DFT results

NaC (disodium acetylide) [Immm, no. 71] by GGA-PBEsol → unit-cell volume (8 atoms) 139.3 Å³, volume per atom 17.41 Å³
Al4Ba [I4/mmm, no. 139] by SevenNet-l3i5 (machine-learned potential) → unit-cell volume (10 atoms) 237.8 Å³
L12-ordered NiPt3 by GGA-PBEsol → unit-cell volume (4 atoms) 55.91 Å³, volume per atom 13.98 Å³
CsFI [I4/mmm, no. 139] by HSE → unit-cell volume 421.8 Å³, number of atoms in the cell 12
TmRu3B2 [P6/mmm] by r²SCAN → unit-cell volume 77.28 Å³, number of formula units Z 1
CuGeO3 [C2/m] by r2SCAN+U+rVV10 → unit-cell volume 986.4 Å³, number of formula units Z 16, volume per atom 12.33 Å³
TlIrCl6 [R-3m] by rev-vdW-DF2 → unit-cell volume (hexagonal axes, Z = 3) 714.2 Å³
Be4Ir3Os2 [I4/mmm, no. 139] by r²SCAN → unit-cell volume 201.6 Å³, number of atoms in the cell 18, volume per atom 11.20 Å³
BaGa2Se2Te2 [Cccm, no. 66] by HSE → unit-cell volume (28 atoms) 926.0 Å³
ScNbO4 (scandium orthoniobate) [C2/c, no. 15] by MACE-MPA-0 (machine-learned potential) → unit-cell volume 275.1 Å³, number of atoms in the cell 24
BaCl2O3TeZn [Pnma, no. 62] by r²SCAN → unit-cell volume (64 atoms) 1351 Å³
P2Pd4Y [P42/mnm, no. 136] by r²SCAN → unit-cell volume (Z = 2) 223.4 Å³
Al3Eu2Ni2 [C2/m, no. 12] by r²SCAN → unit-cell volume 271.2 Å³, number of formula units Z 2
ClPrTe [P4/nmm, no. 129] by MS0 → unit-cell volume (6 atoms) 166.2 Å³
Co3Pd5Pt2 [P4/mmm, no. 123] by EAM (force field) → unit-cell volume (10 atoms) 137.9 Å³
LuAgAu2O4 [P-1] by vdW-DF3-opt2 → unit-cell volume 122.7 Å³, number of formula units Z 1, volume per atom 15.34 Å³
LiBiHfZrO6 [I-4] by RPBE → unit-cell volume 274.3 Å³, number of formula units Z 2
AlPd2 [C2/m, no. 12] by r2SCAN+SOC → unit-cell volume 175.9 Å³, number of atoms in the cell 12
hexagonal chromium disilicide by optB86b-vdW → unit-cell volume (Z = 3) 106.4 Å³, volume per atom 11.82 Å³
AsClRb4 [I41/amd, no. 141] by r2SCAN+rVV10 → unit-cell volume 1028 Å³, number of atoms in the cell 24
BaNO2Ta [P4mm, no. 99] by SevenNet-0 (machine-learned potential) → unit-cell volume 72.17 Å³, number of formula units Z 1, volume per atom 14.43 Å³
Ge2InSbTe5 [P3m1, no. 156] by rVV10 → unit-cell volume 567.6 Å³, number of atoms in the cell 18
C2Cr3N4Ti3 [P3m1, no. 156] by MACE-MPA-0 (machine-learned potential) → unit-cell volume 106.3 Å³, number of atoms in the cell 12, volume per atom 8.855 Å³
Al5HfMn2 [I4/mmm, no. 139] by r²SCAN → unit-cell volume 242.7 Å³, number of formula units Z 2
MoNbRuV [F-43m, no. 216] by r²SCAN → unit-cell volume 239.8 Å³, number of atoms in the cell 16
Ca2Cu2Si [C2/c, no. 15] by r²SCAN → unit-cell volume 390.2 Å³, number of formula units Z 4
B1 calcium monotelluride by PET-MAD-S 1.6 (machine-learned potential) → unit-cell volume (8 atoms) 260.4 Å³
AgFe3Ru3 [C2/m, no. 12] by r²SCAN → unit-cell volume 756.6 Å³, number of atoms in the cell 56
ordered TiGa0.5Al0.5 [P4/mmm, no. 123] by r²SCAN → unit-cell volume 62.84 Å³, number of atoms in the cell 4
FePd3 [C2/m, no. 12] by EAM (force field) → unit-cell volume 111.9 Å³, number of formula units Z 2
KNa2NiO2 [I4/mmm, no. 139] by HSE → unit-cell volume (Z = 2) 197.5 Å³
CSSiZn [R3m, no. 160] by PET-OMat-S (machine-learned potential) → unit-cell volume (hexagonal axes, Z = 3) 170.9 Å³